Formula; Space group; System; Functional; Remark; Result
Ag5Cr2F12; C2/m; -; DFT-r2SCAN; -; "D_calc 5.32 g/cm3; energy above the lowest-energy combination of other phases 53 meV/atom; cohesive energy 3.66 eV/atom"
SbPO4 (antimony phosphate); P21/m; point defect Sn_Sb, Δμ at the growth limit of lowest defect ΔHf; r2SCAN+rVV10 with HSE06 band edges; -; "energy of formation for net charge 0 with the electron chemical potential at the VBM 1.37 eV; energy of formation for net charge -1 with the electron chemical potential at the VBM 3.34 eV"
1L-SnSe supported on aluminum(111); -; -; r2SCAN+rVV10 with HSE06 band edges; this method failed a lab check: a barrier's change between two contacts, against spectra; "electron injection barrier 0.618 eV; hole injection barrier 0.927 eV"
FeSc15O24; R-3; -; DFT-r2SCAN; -; formation enthalpy -3.71 eV/atom